Calculated properties

MoP2 [#12] / DFT-PBE / centroid of the occupied molybdenum d states: -3.29 eV